Calculated properties

Formula	Space group	Functional	Onset of direct absorption at 1 per μm [eV]	Calculated onset above band gap [eV]	Onset of direct absorption at 10 per μm [eV]	Direct absorption at 589 nm [per μm]	Efficiency of an ideal solar cell 0.5 μm thick by direct absorption [%]
Y2Se3O12	R-3c	r²SCAN shifted to the HSE06 gap	6.78	0.39	7.44	0.00	0.0
Mg3Te4O11	P-1	r²SCAN shifted to the HSE06 gap	4.30	0.13	4.55	0.00	0.0
C2H7N3S	P2_1/c	r²SCAN+rVV10 shifted to the HSE06 gap	5.00	0.03	5.22	0.00	0.0
C31H41ClCuN5O	P1	r²SCAN+rVV10 shifted to the HSE06 gap	3.10	0.02	3.11	0.00	2.6
C9H24Cl2N2O	P-1	r²SCAN+rVV10 shifted to the HSE06 gap	7.02	0.10	7.61	0.00	0.0
NpPa2K3N6	C2/m	r²SCAN shifted to the HSE06 gap	3.23	0.56	3.81	0.00	2.9